formula	space group	method	bulk resistivity times mean free path along the axis where the product is largest [×10⁻¹⁶ Ω m²]	transport spin polarization [%]
tetragonal ZrCrAl5 intermetallic	P4/mmm, no. 123	r²SCAN	15.5	-11